DFT results

Compound & Symmetry & System & Method & Remark & Result \\
\hline
AgMgZn4 & P-6 & - & DFT-r2SCAN & - & electronic density of states near the Fermi level (within about 0.4 eV) 0.206 states/eV per atom; highest zone-center phonon frequency of the computed cell 250.4 cm^-1 \\
NbW6Mo & P4/mmm & neutral Mo-on-W antisite (site 3 of 3), 32-atom cell & optB88-vdW & - & electronic density of states near the Fermi level (within about 0.4 eV) 0.455 states/eV per atom \\
Sr3NbFe2O9 & P-3m1 & neutral oxygen self-interstitial (O_i), supercell of 45 atoms & DFT-r2SCAN & - & electronic density of states near the Fermi level (within about 0.4 eV) 0.175 states/eV per atom; spin polarization near E_F 8.65 %; total spin magnetic moment of the cell 26.63 μ_B; largest on-site spin moment 3.733 μ_B \\
TaNiSi & R-3m & - & DFT-r2SCAN & - & electronic density of states near the Fermi level (within about 0.4 eV) 0.504 states/eV per atom \\
Zr2WVS8 & Pmm2 & - & rev-vdW-DF2 & - & electronic density of states near the Fermi level (within about 0.4 eV) 0.538 states/eV per atom; spin polarization near E_F 19.86 %; largest on-site spin moment 0.877 μ_B \\
CoPt2Ni & C2/m & - & rev-vdW-DF2 & - & electronic density of states near the Fermi level (within about 0.4 eV) 1.392 states/eV per atom; spin polarization near E_F -55.05 %; largest on-site spin moment 1.883 μ_B \\
WPt14Pd & P4/mmm & iridium-on-platinum substitution (IrPt) (site 1 of 5), substitution level 1/28 & rev-vdW-DF2 & - & electronic density of states near the Fermi level (within about 0.4 eV) 1.184 states/eV per atom \\
eta-Ti4Ni2O & - & manganese-on-nickel substitution (MnNi), substitution level 1/8 & r2SCAN+rVV10 & - & electronic density of states near the Fermi level (within about 0.4 eV) 0.812 states/eV per atom; spin polarization near E_F 11.72 %; total spin magnetic moment of the cell 5.036 μ_B; largest on-site spin moment 2.779 μ_B \\
Hf4NiPd7Zn4 & P-43m & in the unit cell of Hf4NiPd7Sn4 & r2SCAN+rVV10 & - & electronic density of states near the Fermi level (within about 0.4 eV) 0.565 states/eV per atom \\
Ti2MoC2N & Imm2 & - & TM & - & electronic density of states near the Fermi level (within about 0.4 eV) 0.374 states/eV per atom \\
HfTiZr2Ta4Ge4 & P4mm & uniaxial strain ε = +2% along [100] & HSEsol & - & electronic density of states near the Fermi level (within about 0.4 eV) 0.362 states/eV per atom \\
Y3NiAl3 & P-1 & gold-on-nickel substitution (AuNi), substitution level 1/4 & DFT-r2SCAN & doubtful: the average over energy may be far from the value at the Fermi level itself, and can even change the other way & electronic density of states near the Fermi level (within about 0.4 eV) 0.780 states/eV per atom \\
Sc7Ni2Te2 & Imm2 & uniaxially strained by +3% along [100], zero transverse strain & DFT-PBEsol & - & electronic density of states near the Fermi level (within about 0.4 eV) 0.987 states/eV per atom; total energy per atom referenced to zero strain 7.305 meV/atom; σ (uniaxial, tension positive) 3.606 GPa \\
MoRuRhSi & I4/mmm & - & DFT-HSE06 & - & electronic density of states near the Fermi level (within about 0.4 eV) 0.266 states/eV per atom; VRH shear modulus G 164.4 GPa; VRH Young's modulus 417.2 GPa; highest zone-center phonon frequency of the computed cell 399.5 cm^-1; Hill-averaged Poisson ratio 0.269; polycrystalline P-wave velocity 7.108 km s⁻¹ \\
VCrIr6 & P-6m2 & - & DFT (LDA) & - & electronic density of states near the Fermi level (within about 0.4 eV) 0.655 states/eV per atom \\
BaAg2Zn2 & I4/mmm & - & DFT-PBEsol & - & electronic density of states near the Fermi level (within about 0.4 eV) 0.495 states/eV per atom \\